{"compound": "AgO7Se2Ta(100)", "space_group": "Cmcm, No. 63", "system": "Se-terminated, with O beneath", "method": "r2SCAN+rVV10", "E_surf [J/m²]": 0.32}
{"compound": "As2Se2S", "space_group": "R-3m", "system": "(10-17) surface, ending in Se over As", "method": "r2SCAN+rVV10", "E_surf [J/m²]": 0.24}
{"compound": "ZnIn2SnAs4", "space_group": "I-42m", "system": "(211) surface", "method": "r2SCAN+rVV10", "E_surf [J/m²]": 0.81}
{"compound": "Hf2CuAs", "space_group": "P21/m", "system": "(111) surface", "method": "r2SCAN+rVV10", "E_surf [J/m²]": 1.86}
{"compound": "CoLa2O6Sc(112)", "space_group": "P21/c, No. 14", "system": "NSP calculation", "method": "r2SCAN", "E_surf [J/m²]": 1.34}
{"compound": "CaNiO3", "space_group": "Cmcm", "system": "(130) surface, no spin", "method": "r2SCAN", "E_surf [J/m²]": 1.05}
{"compound": "sulvanite-type copper vanadium telluride(100)", "method": "r2SCAN+rVV10", "E_surf [J/m²]": 0.58}
{"compound": "AsSbSc2(110)", "space_group": "P4/mmm, No. 123", "system": "8.4 Å thick film", "method": "rMS-RPBEl", "remark": "doubtful: it includes the strain energy of another functional's geometry", "E_surf [J/m²]": 0.50}